PET-OMAD-S (machine-learned potential) gives SrCaCu$_2$Ga$_2$ [No. 164] a shear modulus (Hill average) of 17.08 GPa, a Young's modulus (Hill average) of 45.48 GPa, an elastic constant C11 of 92.97 GPa, an elastic constant C12 of 52.52 GPa, an elastic constant C13 of 40.97 GPa and an elastic constant C33 of 36.06 GPa.

r2SCAN gives Mg$_6$Ir$_2$Pt [No. 164] a resistivity times mean free path along worst axis of 25.8 ×10⁻¹⁶ Ω m².

HSE06 predicts that CsIrSe2 [R3m] has a calculated band gap of 2.02 eV.

r2SCAN predicts that MgHgO$_2$ [No. 166] (300 K) has a lattice thermal conductivity of 22 W/(m K), an isotopically pure lattice thermal conductivity of 22 W/(m K), a lattice thermal conductivity in 100 nm grains of 14 W/(m K), a lattice thermal diffusivity of 8.8 mm²/s, an isochoric heat capacity of 2.48 MJ/(m³ K) and a heat capacity weighted anharmonic linewidth percent of frequency of 2.0.

r2SCAN gives GeSiO(PO$_4$)$_2$ [No. 1] a calculated band gap of 5.88 eV.

r2SCAN predicts that a neutral S vacancy in NaSr4SiS4 [I-4] has a change of the net moment by a vacancy of 0.00 μB.

B3PW91 gives Ag$_2$SnGeCl$_6$ [No. 146] a calculated smallest direct gap of 4.812 eV.

MS-PBEl gives HfTi2Si3 [P-1] (remark: doubtful: it includes the strain energy of another functional's geometry) a formation energy of -0.72 eV/atom.

r2SCAN+rVV10 gives Na$_4$Cd$_3$Se$_5$ [No. 62] an energy above hull of 0.0 meV/atom, a cohesive energy of 2.86 eV/atom and a density of 4.59 g/cm³. In the lab, Na4Cd3Se5 (orthorhombic) shows a density of 4.582 g/cm³ (110 K, X-ray density).

PBEsol+D3 predicts that CdSnCl$_6$ [No. 149] has a mean electron effective mass of 0.26 m_e.

r2SCAN with HSE06 band edges predicts that the Sn$_4$As$_3$/GaN(0001) contact (remark: this method failed its lab check) has an electron barrier of 0.48 eV and a hole barrier of 2.67 eV.

r2SCAN with HSE06 band edges gives the Lu/Ge(001) contact an electron barrier of 0.03 eV and a hole barrier of 0.62 eV.

r2SCAN gives SrLaZnGa [F-43m] a volume of 27.8 Å³/atom.

r2SCAN gives HfSn(BO3)2 [R-3] a volume of 12.0 Å³/atom.

RPBE against the same mixture relaxed again predicts that K5Li2Te2 [P4/nmm] (compare: mixture) has an energy in RPBE above the mixture of its competing phases of 15 meV per atom.

r2SCAN predicts that BaSn2AsN [P21/c] has a volume of 26.3 Å³/atom.

r2SCAN predicts that the 57Fe Mössbauer spectrum of NaBaFe$_4$As$_4$ [No. 65] has an isomer shift against α-iron (Fe) of 0.34 mm/s, a quadrupole splitting (Fe) of 0.59 mm/s, a field gradient Vzz (Fe) of 3.14 ×10²¹ V/m², a field gradient's asymmetry (Fe) of 0.92 and a spin moment in atomic sphere (Fe) of 2.90 μB.

r2SCAN predicts that Fe4AlGe2Si4 [P4/mmm] (no spin) has a formation energy of -0.12 eV/atom.

r2SCAN predicts that K$_2$GdIrO$_6$ [No. 225] has a field gradient Vzz (K) of 0.00 ×10²¹ V/m², a field gradient Vzz (Gd) of 0.00 ×10²¹ V/m², a field gradient Vzz (Ir) of 0.00 ×10²¹ V/m², a field gradient Vzz (O) of 6.17 ×10²¹ V/m², a field gradient's asymmetry (O) of 0.00 and a quadrupole coupling size (O) of 3.82 MHz.

r2SCAN gives La$_2$Pt$_4$CuAl$_3$ [No. 115] a states at the Fermi level per eV per atom of its element (La 5d) of 0.77, a states at the Fermi level per eV per atom of its element (La 4f) of 0.096, a states at the Fermi level per eV per atom of its element (Pt 5d) of 0.42, a states at the Fermi level per eV per atom of its element (Cu 3d) of 0.11 and a states at the Fermi level per eV per atom of its element (Al 3p) of 0.53.

SCAN+rVV10 gives the (100) surface of FePt2Ga [I4/mmm] (7.8 Å film) (remark: doubtful) a spin polarisation near the Fermi level of -42.82 %.

r2SCAN gives Bi2O(SO4)2 [P-1] an energy above hull of 0.0 meV/atom, a cohesive energy of 4.25 eV/atom, a density of 5.84 g/cm³ and a formation energy with spin-orbit coupling of -1.403 eV/atom.

r2SCAN predicts that Be$_2$Ge$_2$AsP$_3$ [No. 5] has a refractive indices for light polarised (at θ = 24° from z and φ = 0° from x) of 3.130, a refractive indices for light polarised (along b) of 3.159 and a refractive indices for light polarised (at θ = 66° from z and φ = 180° from x) of 3.176.

isotropic Eliashberg theory in r2SCAN predicts that Li$_3$CaB$_6$C$_6$ [No. 162] has a superconducting temperature by isotropic Eliashberg theory of 30.3 K.